Calculated properties

| compound | space group | functional | constant-pressure heat capacity at room temperature from a machine-learning potential [J/(mol K)] |
|---|---|---|---|
| HgHo | #221 | a learned potential, quasi-harmonic to first order, at constant pressure, on a structure that the potential relaxed and DFT didn't | 50.2 |